compound, space group, case, method, result
MgTbNi, Cmcm, "(1 1 0)-oriented surface, 10.4 Å film", PBEsol, mean nearest-neighbour (NN) spacing 2.639 Å; slab thickness d between the centres of the outermost atoms 9.715 Å; shortest interatomic distance 2.481 Å
LaAu2Ag2, I4/mmm, "(100) surface, 8.0 Å film", r2SCAN, mean nearest-neighbour (NN) spacing 2.845 Å; slab thickness d between the centres of the outermost atoms 6.232 Å; shortest interatomic distance 2.783 Å
Ti2NbRu3, P4/mmm, "(1 0 1)-oriented surface, 8.7 Å film", r2SCAN, mean nearest-neighbour (NN) spacing 2.550 Å; slab thickness d between the centres of the outermost atoms 7.519 Å; shortest interatomic distance 2.441 Å
HfSn4SSe9, Cm, "2D sheet, 2 layers", HSE06+D3, mean nearest-neighbour (NN) spacing 2.662 Å; height difference Δz between the highest and lowest atoms 9.652 Å; average layer-to-layer distance 6.380 Å
BaSrAg4Ge2Si2, Amm2, "+4.5% biaxial strain in the (001) plane, other dimensions held", r2SCAN, mean nearest-neighbour (NN) spacing 2.756 Å; shortest bond length from Ba to its first coordination sphere 3.525 Å; first-shell Ba bond distance (max.) 3.603 Å
MgZnCuInS4, I-4, +4.5% shear strain between [001] and [110], r2SCAN, mean nearest-neighbour (NN) spacing 2.353 Å; shortest bond length from S to its first coordination sphere 2.312 Å; first-shell S bond distance (max.) 2.489 Å
Y2CuO2, I4/mmm, on the lattice of Y2AuO2, r2SCAN, mean nearest-neighbour (NN) spacing 2.443 Å; mean distance between the copper site and the 22 closest atoms 3.568 Å
NiCuAl, Imm2, on the lattice of PtCuAl, r2SCAN, mean nearest-neighbour (NN) spacing 2.604 Å; mean distance between the nickel site and the 12 closest atoms 2.672 Å
Cs2SrZn2S4, C2/m, "(0 1 0)-oriented surface, 8.1 Å film", HSE06, mean nearest-neighbour (NN) spacing 2.580 Å; slab thickness d between the centres of the outermost atoms 6.478 Å; shortest interatomic distance 2.156 Å
TiC, P-6m2, on the lattice of WC, PBEsol, mean nearest-neighbour (NN) spacing 2.191 Å; mean distance between the titanium site and the 6 closest atoms 2.191 Å
Cu3Co4Ru, Cm, on the lattice of Rh3Co4Ru, PBEsol, mean nearest-neighbour (NN) spacing 2.488 Å; mean distance between the copper site and the 12 closest atoms 2.572 Å
Nb3SBr7, P3m1, "2D sheet, 2 layers", r2SCAN+D3(BJ), mean nearest-neighbour (NN) spacing 2.560 Å; height difference Δz between the highest and lowest atoms 9.807 Å; average layer-to-layer distance 6.372 Å
CdZnSSe, P63mc, on the lattice of MgZnSSe, r2SCAN, mean nearest-neighbour (NN) spacing 2.375 Å; mean distance between the cadmium site and the 4 closest atoms 2.509 Å
CoNiSi2, P2_1, +5.4% shear strain between [010] and [001], r2SCAN, mean nearest-neighbour (NN) spacing 2.306 Å; shortest bond length from Si to its first coordination sphere 2.268 Å; first-shell Si bond distance (max.) 2.813 Å
KLiPdCl6, P312, "(11-20)-oriented surface, 6.3 Å film", r2SCAN, mean nearest-neighbour (NN) spacing 2.382 Å; slab thickness d between the centres of the outermost atoms 6.439 Å; shortest interatomic distance 2.173 Å
PtS, P42/m, "-4.5% uniaxial strain along [110], other dimensions held", r2SCAN, mean nearest-neighbour (NN) spacing 2.293 Å; shortest bond length from S to its first coordination sphere 2.281 Å; first-shell S bond distance (max.) 2.334 Å